Crystal, Symmetry, Method, Remark, Result
Au3In, Pm-3m, DFT-r2SCAN, -, unit cell volume (Z = 1) 73.75 Å³
chalcopyrite CuBS₂, -, PBEsol+D3, -, conventional cell volume 219.2 Å³; number of atoms in the cell 16
orthorhombic Re₂RuOs, Imm2, DFT-r2SCAN, -, unit-cell volume 113.6 Å³; number of atoms in the cell 8
TiZrSn2P2, P4mm, DFT-r2SCAN, -, unit-cell volume 119.8 Å³; number of atoms in the cell 6
cubic VCrFeSi, F-43m, SevenNet-0 (machine-learned potential), -, unit cell volume 182.8 Å³; number of formula units Z 4
tetragonal YbCu₄Al₈, I4/mmm, DFT-r2SCAN, -, unit-cell volume 387.1 Å³; number of formula units Z 2
hexagonal Ti₄InAlC₂, P-6m2, DFT-r2SCAN, -, unit cell volume 116.1 Å³; number of formula units Z 1; volume per atom 14.51 Å³
tetragonal CsBaP, P4/nmm, DFT-PBEsol, -, unit cell volume (Z = 2) 243.7 Å³
orthorhombic RhNiCu₂Al₄, Imm2, DFT-PBEsol, -, cell volume (32 atoms) 405.3 Å³
hexagonal Sb2Te, P-3m1, r²SCAN+rVV10, -, cell volume V 286.1 Å³; number of atoms in the cell 9
orthorhombic Ta₃CN₂, Amm2, DFT-PBEsol, -, volume of the conventional unit cell 274.9 Å³; number of atoms in the cell 24
RuCoPt2Al6, P3m1, DFT-HSE06, -, volume of the conventional unit cell (10 atoms) 150.4 Å³
C17H15NO3, P-1, r²SCAN+rVV10, -, cell volume 660.2 Å³; number of formula units Z 2
body-centered orthorhombic beryllium hydride, -, DFT-r2SCAN, -, cell volume 280.4 Å³; number of formula units Z 12
hexagonal LiFe₆In₃Sb₃, P-6m2, DFT-PBEsol, -, unit-cell volume 210.3 Å³; number of atoms in the cell 13
vanadium dioxide(R), -, PET-OMat-S (machine-learned potential), -, cell volume V 61.82 Å³; number of atoms in the cell 6
hexagonal Nb₂Se₃Te, P-6m2, DFT (LDA), -, volume of the conventional unit cell 263.4 Å³; number of formula units Z 2
tetragonal InGa₂AlP₄, P-42m, DFT-PBEsol, -, cell volume V 171.4 Å³; number of formula units Z 1
rhombohedral gadolinia, R-3c, DFT-PBEsol, -, cell volume (hexagonal axes) 449.3 Å³; number of atoms in the cell 30; volume per atom 14.98 Å³
rhombohedral Sb₂Se₂Te, R3m, PET-OMat-S+D3(BJ) (machine-learned potential), -, unit cell volume (hexagonal axes) 420.7 Å³; number of atoms in the cell 15; volume per atom 28.05 Å³
monoclinic NaAsTi₂O₆, C2/m, r²SCAN+D3(BJ)-ATM, -, conventional cell volume (Z = 2) 263.9 Å³
Y2Ag2MgGa2, C2/m, DFT-HSE06, -, volume of the conventional unit cell (14 atoms) 300.1 Å³
trigonal Fe₃Co₃Ni₄, P3m1, DFT-PBEsol, -, unit cell volume (10 atoms) 105.9 Å³
tetragonal Ca₄PI₅, I4/mmm, PET-OMAD-S+D3(BJ) (machine-learned potential), -, conventional cell volume 723.3 Å³; number of formula units Z 2
orthorhombic CaGaNO, Pca2₁, SevenNet-l3i5 (machine-learned potential), -, unit cell volume (16 atoms) 229.4 Å³
Mg2ZrMnN4, P2/m, DFT-r2SCAN, -, unit cell volume 82.63 Å³; number of atoms in the cell 8; volume per atom 10.33 Å³
hexagonal bismuth tetroxide, P6₃/mmc, DFT-r2SCAN, -, cell volume V 433.6 Å³; number of atoms in the cell 12
rhombohedral iron platinum, R-3m, DFT-r2SCAN, -, "cell volume V (hexagonal axes, 6 atoms) 83.95 Å³; volume per atom 13.99 Å³"
tetragonal CsKGa₂S₄, I422, DFT-r2SCAN, -, cell volume V 415.9 Å³; number of atoms in the cell 16
trigonal NiCu₃Al₂, P-3m1, OFR2, -, unit cell volume 73.89 Å³; number of atoms in the cell 6
Os2S5, C2/m, DFT-PBEsol, -, cell volume 275.9 Å³; number of formula units Z 2
tetragonal AgMn₂GaTe₄, I-42m, MACE-MPA-0 (machine-learned potential), not the ground state, unit cell volume (16 atoms) 514.6 Å³; volume per atom 32.16 Å³